First-principles data

46.8In₂O₃·38.7ZnO·14.5Ga₂O₃ glass
functional: r²SCAN
remark: a learned potential made the glass
total dielectric constant (electronic + ionic): 14.733

triclinic MnSnF₆ (P1̄)
functional: SCAN+rVV10
remark: not the ground state
net magnetization: 0.62 μB/atom

rhombohedral CaNi₄O₈ (R3̄m)
functional: r2SCAN+U
first-order pressure coefficient of the electronic gap: -14.0 meV/GPa
computed slope of Eg versus the natural logarithm of volume: 1.39 eV
computed rate of change of the minimum vertical gap with the natural logarithm of volume: 1.39 eV
d(log moment)/d(log volume): -0.13
bulk modulus B: 99.0 GPa

monoclinic Li₃Cu₄CrO₈ (C2/m)
functional: r2SCAN+U
Cu 3d PDOS per atom integrated over occupied states: 9.2
EF-referenced center of mass of the occupied Cu 3d partial DOS: -4.05 eV
Cr 3d PDOS per atom integrated over occupied states: 4.0
EF-referenced center of mass of the occupied Cr 3d partial DOS: -3.11 eV
O 2p PDOS per atom integrated over occupied states: 5.1
EF-referenced center of mass of the occupied O 2p partial DOS: -3.46 eV

RaAg2SnS4 (I222)
functional: r2SCAN+rVV10
Vzz(S): 11.3 ×10²¹ V/m²
electric field gradient asymmetry η at the sulfur nucleus: 0.83
S NQCC (absolute value): 19.0 MHz
highest zero-field quadrupole resonance frequency of the S nuclei: 10.5 MHz

monoclinic SrScO(AsO₄) (C2/c), hole carriers
functional: HSE06 + SOC
Seebeck coefficient S at T = 600 K and doping concentration 1e+18 cm⁻³: 763 uV/K
Seebeck coefficient S at T = 600 K and doping concentration 1e+19 cm⁻³: 565 uV/K
Seebeck coefficient S at T = 600 K and doping concentration 1e+20 cm⁻³: 366 uV/K
Seebeck coefficient S at T = 600 K and doping concentration 1e+21 cm⁻³: 166 uV/K

Hf2AlC MAX phase (P63/mmc)
functional: r²SCAN
modulus of elasticity in shear: 114 GPa
Young's modulus: 271 GPa
Poisson ratio (ν): 0.19
mass per unit volume: 9.94 g/cm³
bulk modulus B: 144 GPa
universal anisotropy index A^U: 0.02
lab value: density 9.94 g/cm³ (theoretical density from lattice parameters)

inverse spinel magnesium indate (P4₁22)
functional: r²SCAN
convex hull distance ΔE_hull: 27 meV atom⁻¹
cohesive energy: 4.70 eV per atom
mass per unit volume: 6.03 g/cm³

cubic Cs₂PtH₆ (Fm3̄m)
functional: r²SCAN
vibrational Helmholtz free energy at 50 K: 140 meV atom⁻¹
vibrational Helmholtz free energy at 100 K: 136 meV atom⁻¹
vibrational Helmholtz free energy at 200 K: 121 meV atom⁻¹
vibrational Helmholtz free energy at 298 K: 101 meV atom⁻¹
vibrational Helmholtz free energy at 600 K: 13 meV atom⁻¹
vibrational Helmholtz free energy at 1000 K: -147 meV atom⁻¹

monoclinic In₃Al₃S₂Te₄ (Cm)
functional: HSE06+D3(BJ)
computed minimum vertical band gap: 1.941 eV

orthorhombic VMn₂Si₆ (C222)
functional: r²SCAN
V 3d PDOS per atom integrated over occupied states: 4.4
EF-referenced center of mass of the occupied V 3d partial DOS: -2.32 eV
Mn 3d PDOS per atom integrated over occupied states: 6.2
EF-referenced center of mass of the occupied Mn 3d partial DOS: -2.38 eV
Si 3p PDOS per atom integrated over occupied states: 2.8
EF-referenced center of mass of the occupied Si 3p partial DOS: -5.58 eV

Ruddlesden–Popper K₃Cd₂F₇
functional: GW (G0W0 from HSE06)
computed minimum vertical band gap: 8.803 eV
median ħω of optical transitions: 19.10 eV

tetragonal Rb₃NiH₅ (P4/mbm)
functional: r2SCAN shifted to the HSE06 gap
direct absorption onset at α = 1 μm⁻¹: 3.74 eV
computed excess of the optical onset over the energy gap: 0.06 eV
direct absorption onset at α = 10 μm⁻¹: 3.80 eV
absorption coefficient at 589 nm from direct transitions: 0.00 per μm
theoretical maximum power conversion efficiency of a 0.5 μm thick solar cell from direct absorption: 0.4 %

VIr2Pd (Ama2)
functional: r²SCAN
average volume per atom: 13.9 A^3/atom

Ca2Pd6P (R-3m)
functional: r²SCAN
volume-normalized absorption cross section of a small nanosphere in water (400–700 nm): 18 μm²/μm³
volume-normalized absorption cross section of a small nanosphere in water (700–1350 nm): 6.1 μm²/μm³

monoclinic Gd₃SbO₃ (C2/m), at T = 300 K
functional: r²SCAN
cubic anharmonic force as a percentage of the harmonic force at classical thermal displacements: 17
100 × τ_4ph⁻¹/τ_total⁻¹ for heat-carrying modes: 12
percentage contribution of tunneling to thermal conductivity: 9